Simulation summary

Calculations on rhombohedral Na2PbSnCl6 (space group R3) with DFT-LDA yield a cell volume V (hexagonal axes, Z = 3) of 784.8 Å³.